Computed values

Crystal, Space group, Method, Result
Cr₃GeC₂, P6₃/mmc, r2SCAN meta-GGA, mean Bader basin volume (Cr) 8.7 Å³; mean Bader basin volume (Ge) 18.6 Å³; mean Bader basin volume (C) 10.3 Å³
Y₃NiHg₂In₃, P6̄2m, r2SCAN meta-GGA, mean Bader basin volume (Y) 16.7 Å³; mean Bader basin volume (Ni) 18.5 Å³; mean Bader basin volume (Hg) 31.5 Å³; mean Bader basin volume (In) 24.7 Å³
Ba₂Pt₆ZnGe, C2/m, r2SCAN meta-GGA, mean Bader basin volume (Ba) 25.3 Å³; mean Bader basin volume (Pt) 23.2 Å³; mean Bader basin volume (Zn) 13.9 Å³; mean Bader basin volume (Ge) 14.8 Å³
Sr3Au2Sn7, P2/m, r2SCAN meta-GGA, mean Bader basin volume (Sr) 20.5 Å³; mean Bader basin volume (Au) 29.3 Å³; mean Bader basin volume (Sn) 31.1 Å³
Mg₂TaMoO₆, P2₁/m, r²SCAN+U, mean Bader basin volume (Mg) 5.0 Å³; mean Bader basin volume (Ta) 8.9 Å³; mean Bader basin volume (Mo) 12.2 Å³; mean Bader basin volume (O) 13.0 Å³
Rb₃Rh₂IrSe₆, C2/m, r2SCAN meta-GGA, mean Bader basin volume (Rb) 26.5 Å³; mean Bader basin volume (Rh) 16.8 Å³; mean Bader basin volume (Ir) 18.9 Å³; mean Bader basin volume (Se) 26.2 Å³
pyrochlore Y₂Rh₂O₇, -, r2SCAN meta-GGA, mean Bader basin volume (Y) 12.0 Å³; mean Bader basin volume (Rh) 11.2 Å³; mean Bader basin volume (O) 11.9 Å³
Rb₂LiCrCl₆, P3̄m1, r²SCAN+U+rVV10, mean Bader basin volume (Rb) 27.5 Å³; mean Bader basin volume (Li) 3.3 Å³; mean Bader basin volume (Cr) 9.0 Å³; mean Bader basin volume (Cl) 29.5 Å³
HfPdPtGa, F4̄3m, r2SCAN meta-GGA, mean Bader basin volume (Hf) 12.3 Å³; mean Bader basin volume (Pd) 17.9 Å³; mean Bader basin volume (Pt) 21.8 Å³; mean Bader basin volume (Ga) 13.4 Å³
Ba₂Sr₂Pt₃, C2/m, r2SCAN meta-GGA, mean Bader basin volume (Ba) 28.2 Å³; mean Bader basin volume (Sr) 23.0 Å³; mean Bader basin volume (Pt) 39.7 Å³